First-principles data

Within r2SCAN+rVV10, Sn0.76Mg0.24O1.76 glass (remark: a learned potential made the glass) is found to have a density ρ of 6.00 g/cm^3.
CrSbS3 (space group Pnma) was studied in r2SCAN+rVV10 and PBEsol+U, where its max. polar LO freq. equals 365 cm-1.
Cmcm YSi(010) on P-4m2 AlInAs2(100) [zincblende (110)] was studied in r2SCAN+rVV10 with HSE06 band edges (remark: this method failed a lab check: a barrier's change between two metals on one substrate), where its φBn equals 0.701 eV and its φBp equals 0.697 eV.
Within DFT (r2SCAN), Y2Pd3PtAl2 (space group P3m1) is found to have an imaginary part of the interband dielectric function at 3 eV of 9.8 and an imaginary part of the interband dielectric function at 5 eV of 5.9.
3R-AgGaO2 (under uniaxial strain of -1% in the [0001] direction) was studied in DFT (r2SCAN), where its minimum optical phonon frequency ω_min at the Γ point (imaginary modes negative) equals 84.40 cm-1, its average lattice thermal conductivity at 300 K equals 26.24 W/mK, its κL (⊥ c, 300 K) equals 22.90 W/mK, its κL along the c axis at 300 K equals 32.91 W/mK and its average lattice thermal conductivity of the isotopically pure crystal at 300 K equals 26.63 W/mK.
Within TM, Pb2Ga2O5 (space group Ima2) is found to have a me* of 0.30 m_0.
Na2BaSi2O6 (space group P21) was studied in DFT (r2SCAN) (remark: without LO-TO splitting), where its highest phonon wavenumber at q = 0 (without LO–TO splitting) equals 1057 cm-1.
Within r2SCAN+U, high-temperature tetragonal La2NiO4 is found to have an EFG tensor eigenvalue Vzz for La of -15.8 ×10²¹ V/m², an EFG asymmetry parameter η at the La site of 0.00, a La quadrupolar coupling constant CQ (absolute value) of 78.6 MHz, a maximum lanthanum nuclear quadrupole resonance (NQR) frequency of 16.9 MHz, an EFG tensor eigenvalue Vzz for Ni of 10.7 ×10²¹ V/m² and an EFG asymmetry parameter η at the Ni site of 0.00.
Within r2SCAN+U, Bi2CuIrO8 (space group Cmmm) is found to have a DOS at the Fermi level (SOC included) of 0.19 per eV per atom.
CeSiI (space group P-3m1) was studied in r2SCAN+rVV10, where its volume equals 29.3 Å3/atom.
MgGa2O4 (space group Cm) was studied in DFT (r2SCAN), where its 46 component of the elastic stiffness tensor in Voigt notation equals -31.2 GPa.
Within DFT (r2SCAN), La2SeSF2 (space group P4mm) is found to have a me* (∥ ab) of 0.38 m_0 and an electron mass parallel to the c-axis of 1.1 m_0.
Within DFT (r2SCAN), a (101)-oriented surface of Li5CuBi2 (space group P-4m2) (remark: may be polar) is found to have a specific surface energy of 0.45 J m-2.
ScRh4Ga3 (space group R-3m) was studied in DFT (r2SCAN), where its shortest Rh–Ga bond length equals 2.52 Å and its shortest Sc–Rh bond length equals 2.68 Å.
Within PBEsol+DMFT, Vac_{O}^{×} (next to 1 Nb and 1 W) in VNbW2O10 (space group P4mm) (periodic cell with 28 atoms) is found to have a maximum long-time d-shell magnetic moment in the paramagnetic phase of 0.937 Bohr magnetons and a maximum instantaneous local moment of a d shell of 1.622 Bohr magnetons.
Within hybrid DFT (HSE06), F_{O} in O0.7143Ta0.2857 glass (⟨…⟩ over sites) (remark: this method failed its lab check; a learned potential made the glass; the carrier often lies away from the defect) is found to have a (0/-1) charge transition level above the VBM of 4.51 eV, a (0/-1) charge transition level below the CBM of 0.37 eV, a (+1/-1) charge transition level above the VBM of 4.55 eV and a (+1/-1) charge transition level below the CBM of 0.33 eV.
Within DFT (r2SCAN), SrMg2P2 (space group P-3m1) (under uniaxial strain of +2.4% in the [0001] direction) is found to have a length of lattice vector a of 4.276 Å, a cell length c of 7.431 Å, a density ρ of 2.797 g/cm^3, a mean nearest-neighbor separation of 2.705 Å, a minimum first-shell distance around Mg of 2.588 Å and a longest center-to-vertex distance in the Mg coordination polyhedron of 2.670 Å.
Within DFT (r2SCAN), Fe3Co2Ir4 (space group C2/m) is found to have a shortest Fe–Ir bond length of 2.52 Å and a shortest Fe–Co bond length of 2.58 Å.
Within DFT (r2SCAN), Sr2Nb2O7 (space group C2/m) is found to have a number of electrons in occupied 4d states per Nb atom of 2.6, a centroid of the occupied Nb 4d PDOS (E_VBM = 0) of -2.76 eV, a number of electrons in occupied 2p states per O atom of 5.0 and a centroid of the occupied O 2p PDOS (E_VBM = 0) of -1.53 eV.
Within DFT (r2SCAN), V_{Cd}^{×} in ordered Mg0.875Cd0.0625Zn0.0625O (space group P4/mmm) (cadmium chemical potential at its upper limit) is found to have a defect formation energy without geometry optimisation of 4.40 eV.
TiTaNb2 (space group P4/mmm) was studied in DFT (r2SCAN), where its CIELAB lightness L* equals 75, its a* value equals 5, its b* (CIELAB color) equals 0.00 and its metric chroma C*ab equals 5.
chalcopyrite MgSiP2 (space group I-42d) (at 0.5 GPa) was studied in DFT (r2SCAN), where its minimum optical phonon frequency ω_min at the Γ point (imaginary modes negative) equals 132.1 cm-1, its average lattice thermal conductivity at 300 K equals 26.82 W/mK, its κL (⊥ c, 300 K) equals 26.91 W/mK, its κL along the c axis at 300 K equals 26.63 W/mK and its average lattice thermal conductivity of the isotopically pure crystal at 300 K equals 27.47 W/mK.
Be vacancy in Be5Te3Se2 (space group I-4m2) (site 2a at 0 0 0) was studied in hybrid DFT (HSE06) (remark: further charges may be stable), where its (-1/-2) charge transition level above the VBM equals 0.55 eV and its (-1/-2) charge transition level below the CBM equals 2.11 eV.
Sb substituting for P (site 2 of 2) in BaCoP2O7 (space group P-1) (1 in 8) was studied in PBEsol+DMFT, where its maximum long-time d-shell magnetic moment in the paramagnetic phase equals 2.905 Bohr magnetons and its maximum instantaneous local moment of a d shell equals 2.922 Bohr magnetons.
cubic MgS(100)/tetragonal SrWO4(001) was studied in r2SCAN+rVV10, where its work of separation per unit area equals 1.15 J m-2, its d_min (film–substrate) equals 2.05 Å and its potential step due to the interface dipole equals 0.337 eV.
HfAl4C4 (space group P-6m2) was studied in DFT (r2SCAN), where its net spin moment equals 0.00 μB/atom.
Within PET-MAD-S 1.6 (machine-learned potential), ordered Ta0.5Nb0.5Bi (space group Pmm2) ((010) plane strained biaxially by -1%) is found to have a volume of 22.7 Å3/atom.
Ag2CdGeS3Te (space group Cm) was studied in GW (G₀W₀@HSE06), where its calculated electronic band gap equals 1.40 eV.
A film, in (100) orientation, of YPd2Si2 (around 8 angstroms thick, outermost palladium swapped out for platinum) was studied in DFT-PBEsol, where its mean nearest-neighbor separation equals 2.489 Å, its thickness between the outermost atoms equals 6.579 Å and its shortest interatomic distance between a substituted site and the remainder of the film equals 2.350 Å.
Within r2SCAN, at 300 K with vibrations, Ti3Nb3Sn2 (space group R32) is found to have a V(300 K) from r2SCAN with phonon contributions of 18.43 Å3/atom.
La3SbO7 (space group Cmcm) was studied in r2SCAN with the gap of HSE06, with independent particles, where its maximum principal long-wavelength index of refraction equals 1.99 and its effective single-oscillator energy equals 9.9 eV.
Within hybrid DFT (HSE06), Ca7Bi3O2 (space group I4/mmm) ((001) plane strained biaxially by +1.6%) is found to have a calculated electronic band gap of 0.00 eV.